Calculated properties

Formula & Symmetry & Theory & Result \\
\hline
pyrite FeS₂ & #205 & DFT (PBEsol) & unit cell volume 151.3 Å³; number of atoms in the cell 12 \\
cubic HfOS & #198 & MACE-MPA-0+D3(BJ) (machine-learned potential) & unit cell volume 179.1 Å³; number of formula units Z 4 \\
half-Heusler ScAuSn & #216 & DFT (PBE) & unit cell volume (Z = 4) 275.5 Å³ \\
stannite Cu₂ZnGeTe₄ & - & HSE06 hybrid DFT & unit cell volume (Z = 2) 439.4 Å³ \\
orthorhombic Cs₃NaTe₄ & #71 & PET-MAD-S 1.6 (machine-learned potential) & unit cell volume 794.6 Å³; number of formula units Z 2; volume per atom 49.66 Å³ \\
orthorhombic Na₃BaSr₂As₂P & #38 & r2SCAN+rVV10 & unit cell volume (18 atoms) 490.0 Å³; volume per atom 27.22 Å³ \\
monoclinic Mn₃MoN₄ & #12 & r2SCAN meta-GGA & unit cell volume (Z = 16) 1226 Å³ \\
rhombohedral NbV₂C₂ & #166 & HSE06 hybrid DFT & unit cell volume (hexagonal axes, 15 atoms) 163.1 Å³ \\
orthorhombic Sn₂BiPSe₅ & #36 & PET-OMAD-S (machine-learned potential) & unit cell volume 955.1 Å³; number of atoms in the cell 36 \\
HgZn4STe4 & Imm2 & HSE06 hybrid DFT & unit cell volume 564.3 Å³; number of formula units Z 2; volume per atom 28.22 Å³ \\
monoclinic Cd₄SSeTe₂ & #6 & MACE-MPA-0 (machine-learned potential) & unit cell volume 256.9 Å³; number of formula units Z 1 \\
rhombohedral Rb₂AuCl & #160 & r2SCAN meta-GGA & unit cell volume (hexagonal axes, 12 atoms) 465.6 Å³; volume per atom 38.80 Å³ \\
rhombohedral BiInTe₃ & #160 & HSE06+D3 & unit cell volume (hexagonal axes) 493.6 Å³; number of formula units Z 3 \\
rhombohedral Li₄Sn₃O₈ & #166 & r2SCAN meta-GGA & unit cell volume (hexagonal axes) 484.2 Å³; number of formula units Z 3 \\
tetragonal Ti₁₀Zn₈InGa & #139 & PET-MAD-S 1.6 (machine-learned potential) & unit cell volume 625.6 Å³; number of atoms in the cell 40 \\
monoclinic Na₃ZrF₆ & #12 & r2SCAN meta-GGA & unit cell volume 282.2 Å³; number of atoms in the cell 20; volume per atom 14.11 Å³ \\
tetragonal TaSiAs & #129 & DFT (PBEsol) & unit cell volume (Z = 2) 95.00 Å³; volume per atom 15.83 Å³ \\
tetragonal CoPt₃ & #139 & HSE06 hybrid DFT & unit cell volume 117.6 Å³; number of formula units Z 2; volume per atom 14.70 Å³ \\
Nb & - & PET-OMat-S (machine-learned potential) & unit cell volume 36.58 Å³; number of atoms in the cell 2 \\
half-Heusler LaPtBi & F-43m & rev-vdW-DF2 & unit cell volume (12 atoms) 332.3 Å³ \\
tetragonal MgIn₂Po₄ & #82 & r2SCAN+rVV10 & unit cell volume 528.4 Å³; number of formula units Z 2 \\
tetragonal GaIn₄N₅ & #87 & HSE06 hybrid DFT & unit cell volume 238.3 Å³; number of formula units Z 2 \\
rhombohedral Cu₆Sn & #166 & r2SCAN meta-GGA & unit cell volume (hexagonal axes) 272.4 Å³; number of formula units Z 3; volume per atom 12.97 Å³ \\
IrSbS3 & Pnma & r2SCAN+rVV10 & unit cell volume 393.6 Å³; number of formula units Z 4 \\